{"formula": "ZnSc2B2", "sg": "Cmmm, #65", "xc": "DFT-r2SCAN", "modulus of elasticity in shear [GPa]": 94.2, "E [GPa]": 224, "Poisson's ratio ν": 0.19, "calculated density [g/cm³]": 4.38, "bulk modulus under hydrostatic loading [GPa]": 115, "universal elastic anisotropy (A_U)": 1.4}
{"formula": "PtRh2Fe5", "sg": "I4/mmm, #139", "xc": "DFT-r2SCAN", "D(E_F) [per eV per atom]": 0.75}